BiS3 (space group R3m) / PBEsol / cell volume V (hexagonal axes): 293.8 Å³ / number of atoms in the cell: 12
tetragonal CO2 (carbon dioxide) (space group P4_2/mnm, #136) / r²SCAN+rVV10 / cell volume V (Z = 2): 80.94 Å³
TiVSi4 (space group F222) / PET-OMAD-S (machine-learned potential) / cell volume V (24 atoms): 315.0 Å³
MnCoSb4 (space group P2/m) / PBEsol / cell volume V: 121.5 Å³ / number of atoms in the cell: 6 / volume per atom: 20.25 Å³
ZnCd3Te4 (space group P-43m) / bond-order (force field) / cell volume V: 258.1 Å³ / number of formula units Z: 1 / volume per atom: 32.26 Å³
cubic Fe1 Rh1 Te1 (space group F-43m, #216) / r2SCAN / cell volume V (Z = 4): 225.0 Å³ / volume per atom: 18.75 Å³
tetragonal Ba1 Cu1 Se2 (space group P4/nmm, #129) / r2SCAN / cell volume V: 212.6 Å³ / number of formula units Z: 2
tetragonal Ga3 N8 Sc5 (space group P4mm, #99) / SG4 / cell volume V: 169.6 Å³ / number of formula units Z: 1
CaPb3Te4 (space group Cmmm) / r²SCAN+rVV10 / cell volume V (16 atoms): 540.6 Å³ / volume per atom: 33.79 Å³
monoclinic Hf4 In5 Mn2 (space group P2/m, #10) / r2SCAN / cell volume V: 226.7 Å³ / number of formula units Z: 1
triclinic F1 Ni2 O2 (space group P-1, #2) / r2SCAN / cell volume V (Z = 2): 97.20 Å³ / volume per atom: 9.720 Å³
orthorhombic Co3 La4 O10 (space group Fmm2, #42) / r²SCAN+U / cell volume V: 831.6 Å³ / number of formula units Z: 4
orthorhombic Hf2 Pb3 Zr1 (space group Cmmm, #65) / HSE06 / cell volume V: 282.6 Å³ / number of formula units Z: 2 / volume per atom: 23.55 Å³
tetragonal As2 Ba1 Mn1 Ru1 (space group P4/nmm, #129) / r2SCAN / cell volume V: 224.4 Å³ / number of formula units Z: 2 / volume per atom: 22.44 Å³
monoclinic Mo1 Se4 Ta1 (space group P2/m, #10) / rev-vdW-DF2 / cell volume V (6 atoms): 126.3 Å³ / volume per atom: 21.05 Å³
orthorhombic TlP (thallium phosphide) (space group P2_12_12_1, #19) / r²SCAN+rVV10 / cell volume V: 422.1 Å³ / number of formula units Z: 8